Simulation summary

We ran LDA on Pd2Sn2SeS5 [Cm] (remark: doubtful: it includes the strain energy of another functional's geometry) and found that its energy relative to the composition-weighted average of PdSnSe3 and PdSnS3 in their C2/m forms is 1.070 meV atom⁻¹.